Calculated properties

Task: estimate the PBEsol result for ZnTaVO6 [P1, #1] (remark: doubtful).
Answer: effective mass of electrons 4.75 m_e

Q: What does HSE12s+SOC give for In2AlSb3 (010) [Cm, #8] (11.5-Å-thick slab)?
A: The electronic density of states near the Fermi level (within about 0.2 eV) is 0.370 states/eV per atom.

Q: What does r²SCAN give for InGa7N8 [Cm, #8]?
A: The elastic tensor component C46 is 0.8 GPa.

Q: What does PBEsol give for Hf substituting for Ti in Ti2Co3Si [P63/mmc] (1 in 12)?
A: The substitution energy is 0.0 eV.

Q: What does r2SCAN+rVV10 give for C9H21Bi [Pc, #7]?
A: The shear modulus μ is 5.0 GPa, the elastic modulus (E) is 12.6 GPa, the ν is 0.27, the density ρ is 2.10 g cm⁻³, the B is 9.3 GPa and the universal elastic anisotropy index is 0.54.

Q: What does PBEsol give for Ba2InO3F [P4/nmm]?
A: The ΔEf is -2.6 eV atom⁻¹.

Q: What does r²SCAN give for Nb2CoSi2 (112) [Immm, #71] (Si-terminated, with Nb beneath)?
A: The isotropic part of the surface stress tensor (positive for tension) is 1.4 N/m.

Q: What does r²SCAN give for ZrRh2 [P6_3/mmc, #194]?
A: The ⟨q_Bader⟩(Zr) is 1.71 e and the ⟨q_Bader⟩(Rh) is -0.86 e.

Task: estimate the r²SCAN result for MnCoNiSi [F-43m, #216].
Answer: d ln μ/d ln V of the magnetic moment μ 0.51 and B 193 GPa

Q: What does HSE06+D3(BJ) give for C8H5BrN4 [P-1] (at 3 GPa)?
A: The mean atomic volume is 10 Å³ per atom.

Task: estimate the HSE06+SOC result for Ca4Ni3C5 [C2/m, #12].
Answer: Seebeck coeff. (intrinsic, 3rd most conductive direction, 300 K) -23 μV K⁻¹, Seebeck coeff. (intrinsic, 3rd most conductive direction, 600 K) -46 μV K⁻¹ and Seebeck coeff. (intrinsic, 3rd most conductive direction, 900 K) -68 μV K⁻¹

Q: What does GW (G0W0 from PBE) give for GaAl2P3 [P3m1, #156] (+1.6% strain along [0001], no Poisson relaxation)?
A: The theoretical smallest direct gap is 2.872 eV.

Q: What does HSE06 give for the F_i–Sn_Si complex in alpha-quartz silica [P3_221, #154] (remark: Sn_Si–F_i can rearrange into a lower defect; F_i can rearrange into a lower defect)?
A: The binding energy Eb for neutral pair from neutral constituents (positive if bound) is 0.50 eV.

Task: estimate the r2SCAN+rVV10 result for Ca3Ni [Cmcm, #63].
Answer: center-to-center distance between adjacent layers in the bulk 6.40 Å and shortest interlayer contact distance d_min 3.97 Å

Q: What does r2SCAN+rVV10 give for Ba6AsTe2At3 [C2/m]?
A: The density of states at the Fermi level with spin-orbit coupling is 0.44 per eV per atom.

Q: What does r2SCAN+rVV10 give for RbNaPuBr6 [P-31c, #163]?
A: The net magnetization is 0.4 μ_B/atom.